Simulation summary

r2SCAN+U run on Sr2NiF8 (space group No. 12) (remark: elastically unstable) finished: elastic constant C46 = 9.1 GPa
r2SCAN meta-GGA run on YPdIn (space group P-62m), (10-10) surface, ending in half a plane of YPdIn over In finished: isotropic surface stress f (tensile positive) = 0.8 N/m